Na3VO3Se (#161) by r²SCAN => quadrupole coupling size (V) 8.22 MHz, highest NQR line (V) 1.76 MHz, field gradient Vzz (O) -1.61 ×10²¹ V/m², field gradient's asymmetry (O) 0.96, quadrupole coupling size (O) 0.997 MHz, highest NQR line (O) 0.266 MHz
Ca4H6O (P42/nmc) by r²SCAN => quadrupole coupling size (O) 0.802 MHz, highest NQR line (O) 0.241 MHz
CaMn2O4 (#63) by r²SCAN+U => quadrupole coupling size (Mn) 7.66 MHz, highest NQR line (Mn) 2.28 MHz
BaAg4Ge2 (#65) by r²SCAN => quadrupole coupling size (Ge) 42.9 MHz, highest NQR line (Ge) 7.15 MHz
BaLaGa3O7 (#35) by r²SCAN => quadrupole coupling size (La) 109 MHz, highest NQR line (La) 23.0 MHz
La2CoNi3 (#166) by r²SCAN => quadrupole coupling size (Ni) 14.2 MHz, highest NQR line (Ni) 7.15 MHz, field gradient Vzz (Co) 2.20 ×10²¹ V/m², field gradient's asymmetry (Co) 0.43, quadrupole coupling size (Co) 22.4 MHz, highest NQR line (Co) 4.70 MHz
Rb2PdS2 (Immm) by r²SCAN+rVV10 => quadrupole coupling size (S) 16.4 MHz, highest NQR line (S) 8.36 MHz
Cs2CuAmBr6 (Fm-3m) by r²SCAN+rVV10 => quadrupole coupling size (Cu) 1.88 MHz, highest NQR line (Cu) 0.942 MHz, field gradient Vzz (Br) 15.7 ×10²¹ V/m², field gradient's asymmetry (Br) 0.04, quadrupole coupling size (Br) 117 MHz, highest NQR line (Br) 58.5 MHz